DFT results

MS2 predicts that TaNbO5 in P2/m has a unit cell volume (Z = 2) of 175.0 Å³.

HSE gives Sm<sub>2</sub>O<sub>2</sub>Se in P-3m1 a unit cell volume of 92.65 Å³ and a number of formula units Z of 1.

rev-vdW-DF2 gives SiS<sub>2</sub> (silicon(IV) sulfide) in P4<sub>1</sub>2<sub>1</sub>2 a unit cell volume of 257.6 Å³ and a number of formula units Z of 4.

r²SCAN predicts that skutterudite NiAs<sub>3</sub> has a unit cell volume of 579.2 Å³ and a number of formula units Z of 8.

rSCAN predicts that bcc molybdenum has a unit cell volume of 31.28 Å³ and a number of atoms in the cell of 2.

HSE06+D3 gives PtVSbS<sub>6</sub> in P-1 a unit cell volume (36 atoms) of 690.8 Å³.

r2SCAN+D4 gives Hg3Sb2F12 in P-1 a unit cell volume (Z = 1) of 300.2 Å³.

vdW-DF3-opt2 gives TaSeS<sub>2</sub> in P2<sub>1</sub>/m a unit cell volume of 151.9 Å³, a number of atoms in the cell of 8 and a volume per atom of 18.99 Å³.